Computed values

formula & symmetry & method & enthalpy of formation [eV atom⁻¹] & expt. \\
\hline
YNiGa2 & Cmmm & DFT-r2SCAN & -0.71 & - \\
tetragonal MnFr3H5 & I4/mcm, No. 140 & r2SCAN+rVV10 & -0.23 & - \\
tetragonal Ir6MnMo & P4/mmm, No. 123 & DFT-r2SCAN & -0.33 & - \\
CuAuF5 & C2/c & r2SCAN+U+rVV10 & -1.42 & - \\
Pb2O3 & P21/c & DFT-r2SCAN & -1.09 & formation enthalpy -491.7 kJ/mol (298 K) \\
tetragonal Mo4Ta2Hf26C19N13 & P4/mmm, No. 123 & DFT-r2SCAN & -1.31 & - \\
orthorhombic IrVP & Pnma, No. 62 & DFT-r2SCAN & -0.81 & - \\
DyPoBr & Pmmn & r2SCAN+rVV10 & -1.66 & - \\
Sr2YF7 & P63/mmc & DFT-r2SCAN & -4.23 & - \\
monoclinic V4SrO10 & Cm, No. 8 & r2SCAN+U & -2.59 & - \\
rhombohedral GaAuCu2Sc4 & R-3m, No. 166 & DFT-r2SCAN & -0.53 & - \\
orthorhombic Mo2NbZrGe2 & Pmn21, No. 31 & DFT-r2SCAN & -0.48 & - \\
orthorhombic PuAgO3 & Pnma, No. 62 & r2SCAN+U & -2.12 & - \\
hexagonal GaAl3Ag6Sr2 & P-6m2, No. 187 & SCAN+rVV10 & -0.30 & - \\
monoclinic NaGeS2 & P2/m, No. 10 & DFT-r2SCAN & -0.82 & - \\
Cu3Ga2Cr12Se24 & I-4m2 & DFT-r2SCAN & -0.76 & - \\
orthorhombic AuNiB & Pmmn, No. 59 & DFT-r2SCAN & -0.15 & - \\
orthorhombic ZrGeTeSe3 & Cmc21, No. 36 & r2SCAN+rVV10 & -0.83 & - \\
monoclinic ZrSrSbPO8 & Cm, No. 8 & DFT-HSE06 & -2.50 & - \\
rhombohedral Be2CeRbCl8 & R-3, No. 148 & r2SCAN+U & -2.08 & - \\
tetragonal Rh4Ti & I4/m, No. 87 & DFT-r2SCAN & -0.47 & - \\
cubic SnRb4S4 & P-43n, No. 218 & r2SCAN+rVV10 & -1.25 & - \\
monoclinic GdKSiSe4 & P21, No. 4 & r2SCAN+rVV10 & -1.42 & - \\
triclinic Sn2PuRbBr8 & P-1, No. 2 & r2SCAN+rVV10 & -1.35 & - \\
rhombohedral Zn8AgSc3 & R3m, No. 160 & DFT-r2SCAN & -0.32 & - \\
Ga3B2As4Sb & Cm & DFT-HSE06 & -0.09 & - \\
monoclinic CuBiKCl6 & C2, No. 5 & r2SCAN+rVV10 & -1.31 & - \\
orthorhombic CuAgRb2F8 & Immm, No. 71 & DFT-r2SCAN & -2.03 & - \\
monoclinic ZrIn3Cl7 & Cm, No. 8 & r2SCAN+rVV10 & -1.53 & - \\
orthorhombic Ba5Sb2Te & Cmcm, No. 63 & r2SCAN+rVV10 & -1.33 & - \\
hexagonal NiBa2SeO6 & P63mc, No. 186 & r2SCAN+U & -1.98 & - \\
triclinic Ti3Co9Si16B2O50 & P-1, No. 2 & r2SCAN+U+rVV10 & -2.58 & - \\